Simulation summary

Formula & Space group & Functional & Result \\
\hline
GaP (gallium phosphide) & Pa-3 & PET-MAD-S 1.6 (machine-learned potential) & unit cell volume 300.2 Å³; number of formula units Z 8; volume per atom 18.76 Å³ \\
layered perovskite Pr2Ti2O7 & - & DFT-r2SCAN & unit cell volume 553.5 Å³; number of formula units Z 4 \\
NiPt3Al6 intermetallic & P3m1 & PET-OMat-S (machine-learned potential) & unit cell volume 157.1 Å³; number of formula units Z 1; volume per atom 15.71 Å³ \\
wurtzite ZnPo & - & PET-MAD-S 1.6 (machine-learned potential) & unit cell volume (4 atoms) 126.7 Å³ \\
RuAg7 intermetallic & I4/mmm & MACE-MPA-0 (machine-learned potential) & unit cell volume 278.3 Å³; number of formula units Z 2; volume per atom 17.39 Å³ \\
BSe & R-3m & PET-MAD-S 1.6+D3(BJ) (machine-learned potential) & unit cell volume (hexagonal axes, Z = 6) 187.7 Å³ \\
CaMgRh2Ge2 (calcium magnesium rhodium germanide) & P-3m1 & DFT-r2SCAN & unit cell volume (6 atoms) 109.3 Å³ \\
CsKH4N2 & Pm & DFT-PBEsol & unit cell volume (8 atoms) 128.3 Å³ \\